compound & symmetry & system & theory & result \\
\hline
tetragonal Co1 Ga3 Ru2 & P4/mmm, No. 123 & - & r2SCAN meta-GGA & distance between the nearest cobalt and gallium atoms 2.52 Å; distance between the nearest ruthenium and gallium atoms 2.57 Å \\
trigonal Cr1 Mo1 Np1 O6 & P-31c, No. 163 & - & r²SCAN+U & formation energy -2.59 eV/atom \\
Sr2CaBN3 & P4/mmm & - & r2SCAN meta-GGA & energy above the hull (EAH) 18 meV per atom; cohesive energy 4.89 eV/atom; mass density 3.85 g cm⁻³ \\
Y2WMoC3 & Cm & - & r2SCAN meta-GGA & Fermi-level DOS including spin-orbit effects 0.37 per eV per atom \\
chalcopyrite ZnSiP2 & I-42d, No. 122 & -1.6% biaxial strain in the (001) plane & r2SCAN meta-GGA & V/N 18.6 A^3/atom \\
BaCuFeF7 & C2 & - & r²SCAN+U & average Bader volume of Ba 23.3 Å³; average Bader volume of Cu 8.8 Å³; average Bader volume of Fe 7.2 Å³; average Bader volume of F 13.1 Å³ \\
CaF2-type NiSi2 & - & - & optB88-vdW & lowest q = 0 optical phonon frequency ν_opt (minus sign if imaginary) 284.2 cm-1 \\
MnFeGe2 & Pmn21 & - & r2SCAN meta-GGA & mass density 7.35 g cm⁻³; cohesive energy 3.92 eV/atom; N(EF) 0.435 per eV per atom \\
triclinic C12H24Ca2CoN6O24 & P-1, No. 2 & - & r²SCAN+U+rVV10 & magnitude of the Co quadrupole coupling constant 172 MHz; highest-frequency Co NQR line 36.7 MHz \\
orthorhombic Pt1 Sc1 Zn2 & Pmmn, No. 59 & - & r2SCAN meta-GGA & elastic tensor component C11 203 GPa; elastic tensor component C12 100 GPa; elastic tensor component C13 64.9 GPa; elastic tensor component C22 184 GPa; elastic tensor component C23 110 GPa; elastic tensor component C33 167 GPa \\
Mg2HfTiO6 & Ibca & neutral O vacancy & r²SCAN+U & change in net magnetic moment per vacancy 2 μB \\
tetragonal Al2 Ni3 Zn1 & P4/mmm, No. 123 & - & DFT (PBEsol) & elastic stiffness c33 201.3 GPa; elastic stiffness c44 125.2 GPa; intraband plasma frequency ωp (isotropic average) 6.514 eV; ωp (basal plane) 6.560 eV; unscreened plasma frequency along c 6.421 eV; product of resistivity and electron mean free path, averaged over directions 7.524 10⁻¹⁶ Ω m² \\
monoclinic Ba2 Bi1 Hf1 O6 & C2/m, No. 12 & - & SevenNet-l3i5 (machine-learned potential) & VRH shear modulus G 56.50 GPa; Hill-averaged Young's modulus 148.2 GPa; highest Γ-point phonon frequency of the simulation cell 696.0 cm-1; polycrystalline Poisson's ratio ν (Hill average) 0.312; polycrystalline P-wave velocity 5.129 km/s; polycrystalline shear wave velocity 2.682 km/s \\
orthorhombic B1 Ca2 F1 N2 & Pnma, No. 62 & at 300 K & r2SCAN meta-GGA & phonon frequency below which 50% of the heat is carried for a grain size of 100 nm 105 cm-1; phonon frequency below which 90% of the heat is carried for a grain size of 100 nm 207 cm-1 \\
monoclinic Cs1 F2 I1 Tl2 & P21/m, No. 11 & - & r²SCAN+rVV10 shifted to the HSE06 gap & refractive index nb at 589 nm 2.04; principal refractive index at 589 nm (37° from a) 2.08; index of refraction at 589 nm for light polarized 47° from the c-axis 2.18 \\
monoclinic Ag1 Ni1 O12 P4 & C2/c, No. 15 & - & r²SCAN+U & elastic tensor component C11 66.5 GPa; elastic tensor component C12 34.3 GPa; elastic tensor component C13 32.7 GPa; elastic tensor component C22 136 GPa; elastic tensor component C23 60.2 GPa; elastic tensor component C33 94.2 GPa \\
NiPdPt2 & P4/mmm & - & r2SCAN meta-GGA & formation energy -0.12 eV/atom \\
C11H11FO2 & P21 & - & r²SCAN+rVV10 & pressure coefficient of the band gap dE_g/dP -76.3 meV/GPa; calculated change in band gap per unit volumetric strain 0.95 eV; calculated logarithmic volume derivative of the minimum direct bandgap 0.46 eV; hydrostatic bulk modulus 12.5 GPa \\
orthorhombic F2 H4 N1 O2 P1 & Pnma, No. 62 & - & r²SCAN+rVV10 & principal EFG component Vzz at the O site 7.84 ×10²¹ V/m²; ηQ(O) 0.26; magnitude of the O quadrupole coupling constant 4.85 MHz; highest-frequency O NQR line 1.44 MHz \\
K2Mn3Cl8 & R-3m & - & r²SCAN+U+rVV10 & valence-band effective DOS at room temperature 9.8e+19 cm⁻³; VB1–VB2 splitting in the spin channel of the VBM 0.06 eV; energy distance to the opposite-spin VBM 1.07 eV \\
Ti2V & Cmmm & - & r2SCAN meta-GGA & Ti-3d N(EF) per eV per Ti atom 1.11; V-3d N(EF) per eV per V atom 0.73 \\
orthorhombic Ga2 O4 Sr1 & Ama2, No. 40 & - & r2SCAN meta-GGA & mass density 4.71 g cm⁻³ \\
rhombohedral Li3 Pb1 Sb3 Te7 & R3, No. 146 & temperature: 600, bands: hse06, carriers: electrons, doping: 19 & r²SCAN's bands fitted to HSE06's (with spin-orbit coupling) & Eg of the adopted band structure in HSE06 with spin-orbit interaction 0.60 eV \\
monoclinic Ag1 In1 O8 S2 & C2/m, No. 12 & Cl incorporated on the O sublattice, site 4i at 0.27 0 0.11 & HSE06 hybrid DFT & trap level Et − Ev (+1/-1) 2.23 eV; trap depth Ec − Et (+1/-1) 2.08 eV \\